First-principles data

At the derived from first-order quasi-harmonic phonons in HSE06 (with r2SCAN's k-mesh correction) level, Si3PON5 [P21, #4] shows a thermoelastic relaxation strength at 300 K by HSE06 of 0.23 parts per thousand.